According to r²SCAN, FeIr₃Ga₂ (No. 123) has an elastic constant (C11) of 343 GPa, an elastic constant (C12) of 207 GPa, an elastic constant (C13) of 206 GPa, an elastic constant (C33) of 343 GPa, an elastic constant (C44) of 107 GPa and an elastic constant (C66) of 121 GPa.
According to r²SCAN, Fe₅Co₃ (No. 229) has an elastic constant (C11) of 323 GPa, an elastic constant (C12) of 147 GPa and an elastic constant (C44) of 153 GPa.
At the r²SCAN level, Y7Ga2Te2 (Imm2) shows an elastic constant (C11) of 95.9 GPa, an elastic constant (C12) of 47.6 GPa, an elastic constant (C13) of 41.5 GPa, an elastic constant (C22) of 99.8 GPa, an elastic constant (C23) of 39.3 GPa and an elastic constant (C33) of 94.1 GPa.
At the r²SCAN level, Ca₄IrAu (No. 15) shows an elastic constant (C44) of 16.0 GPa, an elastic constant (C55) of 15.3 GPa, an elastic constant (C66) of 3.7 GPa, an elastic constant (C15) of 6.4 GPa, an elastic constant (C25) of 1.0 GPa and an elastic constant (C35) of 0.3 GPa.
At the r²SCAN+rVV10 level, C₅H₁₁CuNO₇S (No. 4) shows an elastic constant (C11) of 46.0 GPa, an elastic constant (C12) of 11.6 GPa, an elastic constant (C13) of 16.6 GPa, an elastic constant (C22) of 30.0 GPa, an elastic constant (C23) of 18.9 GPa and an elastic constant (C33) of 40.9 GPa.
According to r²SCAN, ordered Ba₀.₂₅Sr₀.₇₅ZrO₃ (No. 6) has an elastic constant (C11) of 271 GPa, an elastic constant (C12) of 105 GPa, an elastic constant (C13) of 107 GPa, an elastic constant (C22) of 278 GPa, an elastic constant (C23) of 90.3 GPa and an elastic constant (C33) of 272 GPa.
According to r²SCAN+rVV10, C₂₄H₂₂Cl₂N₄O₆ (No. 2) has an elastic constant (C24) of 1.0 GPa, an elastic constant (C25) of -1.8 GPa, an elastic constant (C26) of -4.5 GPa, an elastic constant (C34) of 2.1 GPa, an elastic constant (C35) of 1.4 GPa and an elastic constant (C36) of -4.1 GPa.
At the r²SCAN level, SrRhF₆ (No. 148) shows an elastic constant (C15) of 8.5 GPa.
At the r²SCAN+U level, La₂Mo₂O₇ (No. 88) shows an elastic constant (C11) of 292 GPa, an elastic constant (C12) of 126 GPa, an elastic constant (C13) of 133 GPa, an elastic constant (C33) of 276 GPa, an elastic constant (C44) of 85.9 GPa and an elastic constant (C66) of 75.8 GPa.
At the r²SCAN level, CuSc₂B₄O₁₀ (No. 14) shows an elastic constant (C46) of 7.8 GPa.
At the r²SCAN+rVV10 level, SnSe (Cmcm) (remark: elastically unstable) shows an elastic constant (C11) of 51.4 GPa, an elastic constant (C12) of 7.8 GPa, an elastic constant (C13) of 6.6 GPa, an elastic constant (C22) of 20.9 GPa, an elastic constant (C23) of 5.4 GPa and an elastic constant (C33) of 75.2 GPa.
At the r²SCAN level, Sc2Co2Sn2C (C2/m) shows an elastic constant (C46) of -1.5 GPa.